First-principles data

Crystal & Space group & Case & Method & Remark & Result \\
\hline
rhombohedral CdCN$_{2}$(01-12)/orthorhombic YF$_{3}$(010) & - & - & r2SCAN+rVV10 with HSE06 band edges & - & VBO (CdCN$_{2}$ relative to YF$_{3}$) 4.62 eV; CBO (CdCN$_{2}$ relative to YF$_{3}$) -2.10 eV \\
Y$_{4}$Bi$_{2}$AsS & No. 10 & - & r2SCAN+rVV10 & - & CIE L* 65; CIE a* 1; CIELAB b* -5; CIE 1976 a,b chroma 5 \\
Pt$_{3}$In in contact with InAs(001) & - & - & r2SCAN meta-GGA & - & γ$_{int}$ 0.38 J/m^2 \\
ScCo$_{2}$ intermetallic & No. 194 & - & r2SCAN meta-GGA & - & volume scaling exponent of the magnetic moment 1.06; bulk modulus (K) 136 GPa \\
GeO2 & Ama2 & - & r2SCAN meta-GGA & signs depend on the cell's orientation & frequency-doubling coefficient d$_{31}$ -1.96 pm/V; frequency-doubling coefficient d$_{32}$ 1.76 pm/V; frequency-doubling coefficient d$_{33}$ 0.17 pm/V \\
cubic Cu(100)/cubic HoS(100) interface & - & - & r2SCAN+rVV10 & - & ideal work of separation (W$_{sep}$) 1.70 J/m^2; shortest interfacial contact distance 2.62 Å; work function of Cu minus that of HoS 2.12 eV \\
CoIBr & No. 9 & - & r2SCAN+U & - & E$_{form}$ -0.50 eV/atom \\
Mn5Si3C & P63/mcm & double counting: fixed, bands: r2scan, kelvin: 600 & r2SCAN+DMFT at 600 K with a fixed double counting, paramagnetic & - & paramagnetic DMFT band gap 0.0 eV; long-time local moment from DMFT 0.80 μ_B \\